DFT results

formula & symmetry & system & method & remark & result & expt. \\
\hline
Ti$_2$HfTe$_6$ & P$\bar{3}$1m & - & rev-vdW-DF2 & doubtful: it includes the strain energy of another functional's geometry & formation energy from the elements -0.74 eV per atom & - \\
Zn$_5$Pd$_3$ & Cmmm & - & r²SCAN & - & CIE L* 81; redness (a*) 4; b* coordinate in CIELAB colour space 14; chroma in the CIE L*a*b* colour space 14 & - \\
Al$_2$CuNi$_4$ & P2$_1$/m & - & r²SCAN & - & 3d orbital population per Ni atom (occupied states) 8.9; mean energy of the filled nickel 3d states measured from the Fermi level -1.85 eV; 3d orbital population per Cu atom (occupied states) 9.7; mean energy of the filled copper 3d states measured from the Fermi level -3.44 eV; 3p orbital population per Al atom (occupied states) 2.5; mean energy of the filled aluminum 3p states measured from the Fermi level -4.16 eV & - \\
C10H16N6O4S & P-1 & - & r2SCAN+rVV10 & - & formation energy from the elements -0.38 eV per atom & - \\
Bi$_3$O$_{10}$P$_2$ & P$\bar{1}$ & - & HSE & - & calculated minimum direct energy gap 1.08 eV; calculated E$_g$ (with SOC) 1.05 eV & - \\
IrV$_6$Si & Pm$\bar{3}$ & - & r²SCAN & - & Bader volume averaged over V sites 10.8 Å^3; Bader volume averaged over Ir sites 22.2 Å^3; Bader volume averaged over Si sites 17.9 Å^3 & - \\
NiCo$_5$Mg$_2$B$_2$ & P4/mbm & - & r²SCAN & - & net magnetic moment μ 0.41 μ_B/atom & - \\
P & P2/m & - & r2SCAN+rVV10 shifted to the HSE06 gap & - & static refractive index n(0) 3.50; high-frequency relative permittivity 12.3; refractive index n (λ = 589 nm) 3.53; long-wavelength Δn 0.854; Δn at 589 nm 0.550; lowest photon energy with direct absorption coefficient α$_{dir}$ ≥ 1 μm⁻¹ 0.78 eV & P (black phosphorus, Cmce): size of the birefringence = 0.245 (at 520 nm); P (yellow, I-43m): refractive index = 2.1442 (at 589 nm, 298 K) \\
CoCu5Al & I4mm & - & GAM & - & net magnetic moment μ 0.25 μ_B/atom & - \\
TiSmO$_3$Cl & C2/m & (001) face, Cl-terminated, with Sm beneath & r²SCAN & - & Δz of surface Cl (positive away from the slab center) 0.19 Å & - \\
FeY$_2$LaSr & P4/mmm & - & r²SCAN & - & average Bader charge of Sr 0.99 e; average Bader charge of La 0.54 e; average Bader charge of Y 0.59 e; average Bader charge of Fe -2.72 e & - \\
SnFe$_4$P$_{12}$ & Im$\bar{3}$ & - & r²SCAN & - & plasma frequency 0.69 eV; root-mean-square Fermi velocity 1.37 ×10⁵ m/s; bulk resistivity × electron mean free path 160 ×10⁻¹⁶ Ω m² & - \\
monoclinic NaBrO₄·H₂O & #15 & - & r²SCAN & - & 1s orbital population per H atom (occupied states) 0.3; band center ε_1s − E$_{VBM}$ of occupied H states -5.80 eV; 4p orbital population per Br atom (occupied states) 1.6; band center ε_4p − E$_{VBM}$ of occupied Br states -5.96 eV; 2p orbital population per O atom (occupied states) 4.8; band center ε_2p − E$_{VBM}$ of occupied O states -1.97 eV & - \\
Zn$_2$Au$_4$Y$_3$ & Amm2 & - & r²SCAN & - & calculated band gap 0.00 eV & - \\
CoCuLa$_2$O$_6$ & R$\bar{3}$ & - & r2SCAN+U & - & formation energy from the elements -2.45 eV per atom & - \\
TiMn$_2$F$_8$ & C2/m & - & r2SCAN+U & - & K/G 2.64; speed of longitudinal sound waves 5.13 km s⁻¹; transverse elastic wave velocity v$_t$ 2.57 km s⁻¹; average speed of sound 2.89 km s⁻¹; Debye temperature (Θ$_D$) 375 K; minimum lattice thermal conductivity 1.1 W/mK & - \\
BaAl$_2$O$_7$B$_2$ & R32 & electron carriers & HSE06 + spin-orbit coupling & - & Seebeck coefficient at 600 K and a carrier concentration of 1e+18 cm⁻³ -504 uV/K; Seebeck coefficient at 600 K and a carrier concentration of 1e+19 cm⁻³ -308 uV/K; Seebeck coefficient at 600 K and a carrier concentration of 1e+20 cm⁻³ -131 uV/K & - \\
antiperovskite InSc$_3$C & Pm$\bar{3}$m & electron carriers & HSE06 + spin-orbit coupling & - & maximum PF/τ at 300 K 3.4 ×10¹⁰ W/(m K² s); maximum PF/τ at 600 K 12 ×10¹⁰ W/(m K² s); maximum PF/τ at 900 K 23 ×10¹⁰ W/(m K² s) & - \\
Pu$_2$AgF$_8$ & P$\bar{1}$ & - & r2SCAN+U & - & calculated insulating-spin bandgap 3.30 eV & - \\
SnZrO$_4$ & I$\bar{4}$m2 & - & r²SCAN & - & most intense Raman peak 522 cm-1; area percentage of the strongest Raman peak 24; Raman scattering efficiency of the most intense mode 97 ×10⁻⁹ per cm per sr; Raman efficiency summed over all modes 410 ×10⁻⁹ per cm per sr; average ion-clamped dielectric constant 3.94 & - \\
In$_4$PdIrSc$_2$ & Amm2 & - & r²SCAN & - & interband ε$_2$ at 3 eV 15; interband ε$_2$ at 5 eV 7.9 & - \\
B2 ZnMn & Pm$\bar{3}$m & neutral Zn vacancy (VZn), Zn-rich growth conditions & r²SCAN & - & energy of formation 1.20 eV & - \\
Ni$_3$GeS$_5$ & P2$_1$/c & - & r2SCAN+rVV10 & - & formation energy from the elements -0.36 eV per atom & - \\
In$_2$ZrLa & P4/mmm & - & r²SCAN & - & C$_{abs}$/V of a small sphere in water (400–700 nm) 15 μm²/μm³; C$_{abs}$/V of a small sphere in water (700–1350 nm) 5.2 μm²/μm³ & - \\